Calculated properties

Calculations on Na3 Se6 V2 Zr1 (space group C2/m) with r²SCAN yield a shortest V–Se distance of 2.62 angstrom, a shortest Zr–Se distance of 2.68 angstrom and a shortest Na–Se distance of 2.93 angstrom. With a calculation of effective masses (r2SCAN on HSE06's structure, without spin-orbit coupling), we obtain for Al1 Ga2 N3 (space group Cmc2₁) an energy separation between the CBM and the opposite-spin conduction band edge of 0.00 eV, an energy of the next band above the CBM at the same k-point, relative to the CBM of 2.36 eV, a closest approach in energy of the top valence band to the next lower band around the VBM of 0.00 eV, a hole effective mass in the lightest direction of 1.16 m_0, a hole effective mass in the heaviest direction of 2.04 m_0 and an energy separation between the VBM and the opposite-spin valence band edge of 0.00 eV. With r²SCAN, we obtain for Al2 Co3 Sc1 (space group P-3m1) a net magnetization of 0.00 Bohr magnetons per atom. With r2SCAN+rVV10, we obtain for hafnium ditelluride (HfTe₂) (space group P6₃mc) a real part of the relative permittivity at 633 nm of -3.0 and an ε″(633 nm) of 12. With HSE06, we obtain for NaLaZr2O6 (space group R3) a cell parameter a of 5.736 angstrom, a lattice parameter c of 14.25 angstrom, a calculated density of 5.403 g/cm3, an avg. NN distance r_NN of 2.132 angstrom, a minimum first-shell distance around Zr of 2.047 angstrom and a longest Zr–neighbour distance in the first coordination sphere of 2.149 angstrom. With r²SCAN, we obtain for neutral Al_Zr in Al1 Cu1 Ir1 Zr1 (space group F-43m) (32-atom cell, from the pure elements) an E_form of 0.41 eV. With MACE-MPA-0 (machine-learned potential), we obtain for Si2C3 (space group C2/m) (remark: doubtful: it relaxed to a cell whose proportions differ from the given one's by over 8%) an E_form of 0.57 eV atom⁻¹. With r²SCAN, we obtain for Sc12MoC7 (space group R-3) a real part of the relative permittivity at 633 nm of 2.1 and an ε″(633 nm) of 12. With HSE06 with spin–orbit coupling, we obtain for electron transport in K2 P2 Si1 (space group Ibam) a Seebeck coefficient S at T = 600 K and doping concentration 1e+18 cm⁻³ of -614 μV/K, a Seebeck coefficient S at T = 600 K and doping concentration 1e+19 cm⁻³ of -417 μV/K, a Seebeck coefficient S at T = 600 K and doping concentration 1e+20 cm⁻³ of -226 μV/K and a Seebeck coefficient S at T = 600 K and doping concentration 1e+21 cm⁻³ of -92 μV/K. Calculations on RbNaAt2 (space group R-3m) with r2SCAN+rVV10 yield a shortest Na–At distance of 3.35 angstrom and a shortest Rb–At distance of 3.69 angstrom. With HSE06, we obtain for C3 Cd3 Se1 (space group P-6m2) an electronic DOS in a window of about ±0.2 eV centered on the Fermi energy of 0.211 states/eV per atom. With an estimate of Ce³⁺'s light (r2SCAN+U ΔSCF and a learned potential's force constants), we obtain for Ca1 Gd2 Mg2 O12 Si3 (space group I4₁/acd) an estimated ΔE_Stokes(Ce³⁺) of 0.35 eV and an estimated PL linewidth of each Ce(III) doublet component at T = 300 K of 260 meV. With r²SCAN, we obtain for niobium oxytrifluoride (NbOF₃) (space group P2₁2₁2₁) a C11 of 50.4 GPa, a C12 of 21.8 GPa, a C13 of 11.5 GPa, a C22 of 76.7 GPa, a C23 of 27.7 GPa and a C33 of 73.9 GPa. Measurements on the interface of Ge with CuInSe2 find a valence band offset of 0.48 eV (Ge's edge is the higher, amorphous Ge on fractured CuInSe2, photoemission). With HSE06, we obtain for the Fd-3m Ge(110)/I-42d CuInSe₂(110) interface a VBM of Ge relative to CuInSe₂ of 0.72 eV. With r²SCAN, we obtain for Ag1 Pd2 Y4 (space group R-3m) an imaginary part of the interband dielectric function at 3 eV of 4.5 and an imaginary part of the interband dielectric function at 5 eV of 5.1. With r²SCAN, we obtain for molybdenum sesquioxide (Mo₂O₃) (space group R-3c) a bulk modulus B of 294 GPa. Calculations on Co2 Ge2 La1 Zr1 (space group P-3m1) with SevenNet-0 (machine-learned potential) yield a lowest Γ-point phonon frequency excluding acoustic modes (imaginary reported as negative) of 68.45 cm⁻¹. With EAM (force field), we obtain for Cu2 Ni1 (space group Cmcm) a bulk modulus B of 133 GPa. With HSE06 with spin–orbit coupling, we obtain for electron transport in pyrite-type nickel diphosphide a Seebeck coefficient S at T = 300 K and doping concentration 1e+18 cm⁻³ of 107 μV/K, a Seebeck coefficient S at T = 300 K and doping concentration 1e+19 cm⁻³ of 98 μV/K, a Seebeck coefficient S at T = 300 K and doping concentration 1e+20 cm⁻³ of -43 μV/K and a Seebeck coefficient S at T = 300 K and doping concentration 1e+21 cm⁻³ of -45 μV/K. With r²SCAN, we obtain for the (11-20) face of ordered Hf₀.₂₅Ti₀.₇₅As₀.₅P₀.₅ (space group P3m1) (8.9 Å film) a γ_surf of 1.74 J m⁻². With HSE06, we obtain for F_S in In1 S6 Sc1 Y2 (space group R3) (site 9b at 0.04 0.35 0.77) a charge-state transition level (+1/-1) referenced to the VBM of 2.45 eV and a charge-state transition level (+1/-1) under the CBM of 0.20 eV. Calculations on Ca7 Cr1 O16 V8 (space group P1) with HSE06 yield a largest atomic magnetic moment of 3.18 μB and a magnetic polarization J of 0.00 T. With r²SCAN, we obtain for Ta4 W3 (space group I4/mmm) an average Bader charge of Ta of 0.38 e and an average Bader charge of W of -0.51 e. With a learned potential, we obtain for Mg₀.₄₉Si₀.₄₃La₀.₀₈O₁.₃N₀.₁₁₃ glass a mass density (ρ) of 3.147 g/cm3, a number density n of 79.557 atoms/nm³ and an average cation coordination number of 4.675. With r2SCAN+rVV10, we obtain for the (010) face of Se5 Zr1 (space group Cmcm) (2 Se termination above ZrSe) an out-of-plane displacement of outer selenium atoms (positive away from the slab centre) of 0.01 angstrom. Calculations on CrTeSe4 (space group C2/m) (at 300 K) with r2SCAN+rVV10 yield a phonon frequency below which 50% of the heat is carried for a grain size of 100 nm of 61 cm⁻¹ and a phonon frequency below which 90% of the heat is carried for a grain size of 100 nm of 119 cm⁻¹. Calculations on the (011) face of In6 Sc1 Y5 (space group Immm) (half a layer of Y termination above In, Y and In) with r²SCAN yield a work function Φ of 3.31 eV. With r²SCAN, we obtain for the (010) surface of AgCuNi2F8 (space group Cmmm) (ending in F over F and AgCuNi2F4) a sphere-integrated magnetisation of the outermost silver atoms of 0.25 μB, a sphere-integrated magnetisation of the outermost copper atoms of 0.74 μB and a sphere-integrated magnetisation of the outermost nickel atoms of 1.71 μB. Calculations on As2 O1 Se1 Sr5 (space group Cmc2₁) with r2SCAN+rVV10 yield a calculated minimum direct energy gap of 1.39 eV. With optB88-vdW, we obtain for Fe4 P12 Pr1 (space group Im-3) (remark: 4f moments left out) a spin moment per Fe atom of 0.00 μB. Calculations on V_Cd in ordered Cd₀.₇₅Zn₀.₂₅Se (space group P-43m) with r2SCAN+rVV10 with HSE06 band edges (remark: further charges may be stable) yield a charge-state transition level (+2/0) referenced to the VBM of 0.28 eV, a charge-state transition level (+2/0) under the CBM of 1.41 eV, a charge-state transition level (-1/-2) referenced to the VBM of 0.93 eV and a charge-state transition level (-1/-2) under the CBM of 0.77 eV. Calculations on Im-3m Li(100) on a Pm-3m LaSn₃(100) substrate with r2SCAN+rVV10 yield a work of separation of 1.99 J m⁻², a shortest interfacial contact distance of 2.78 angstrom and a work function of Li minus that of LaSn₃ of -1.47 eV.